First-principles data

- Na2UO2Cl4 [C2/m]: r²SCAN+rVV10 hole mass (at 4° from c) 4.3 m_e, hole mass (along b) 12 m_e, hole mass (at 4° from the normal to the bc plane) 24 m_e
- Ni2P2O6·10H2O [Cm, #8]: HSE calculated least direct gap 5.32 eV
- Cs3KTc2O8 [C2/m]: r²SCAN mean spins with what they induce (Tc) 1 μB
- ZrZnPbAl [Pmmm, #47]: r²SCAN (remark: doubtful) mean Fermi velocity 6.247 10⁵ m/s
- LaScMg2 [P4/mmm, #123]: r²SCAN absorption of a small sphere in water (400 to 700 nm) 25 μm²/μm³, absorption of a small sphere in water (700 to 1350 nm) 5.2 μm²/μm³
- Sr2Pt5Cu5 [Pmmm, #47]: r²SCAN mean interband ε2 from 800 to 2500 nm 24
- Zr4InGa [I422, #97]: r²SCAN resistivity at 300 K 42 μΩ cm
- Co2NiAg [I4/mmm, #139]: GGA-PBEsol density of states within about 0.4 eV of the Fermi level 1.284 states/eV per atom, spin polarisation near the Fermi level -74.23 %, largest spin moment on one atom 1.745 μB
- Sr2Pd4GaSi3 [P-4m2, #115]: r²SCAN field gradient Vzz (Sr) 1.70 ×10²¹ V/m², field gradient's asymmetry (Sr) 0.07, quadrupole coupling size (Sr) 12.5 MHz, highest NQR line (Sr) 2.09 MHz, field gradient Vzz (Ga) -2.64 ×10²¹ V/m², field gradient's asymmetry (Ga) 0.00
- CsRb3Th2Te6 [C2/m]: r²SCAN+rVV10 volume 43 Å³/atom
- BaCu2Si2O7 [Pnma, #62], T = 600 K: r²SCAN lattice thermal conductivity 2.0 W/(m K), isotopically pure lattice thermal conductivity 2.0 W/(m K), lattice thermal conductivity in 100 nm grains 1.8 W/(m K), lattice thermal diffusivity 0.70 mm²/s, isochoric heat capacity 2.83 MJ/(m³ K), heat capacity weighted anharmonic linewidth percent of frequency 3.6
- Ga7P2As3Sb2 [Cm]: PET-MAD-S 1.6+D3(BJ) (machine-learned potential) shear modulus (Hill average) 40.47 GPa, Young's modulus (Hill average) 100.4 GPa, Poisson's ratio (Hill average) 0.241, Vickers hardness (empirical estimate) 6.111 GPa, longitudinal speed of sound in a polycrystal 4.776 km/s, transverse speed of sound in a polycrystal 2.791 km/s
- Li8TiO6 [R-3, #148]: r²SCAN formation energy -2.3 eV/atom
- SnCl3Br [Pmn21, #31]: HSE06+D3 calculated band gap 4.5 eV
- cubic GaSb(110)/cubic Th3P4(110) interface: r²SCAN+rVV10 with HSE06 band edges valence offset (film less substrate) 0.73 eV, conduction offset (film less substrate) 0.80 eV
- MgMnTeO6 [P-31c, #163]: r²SCAN+U gap slope with pressure 12.1 meV/GPa, calculated gap slope with log volume -1.53 eV, calculated least direct gap slope with log volume -1.50 eV, log moment slope with log volume 0.26, hydrostatic bulk modulus 126 GPa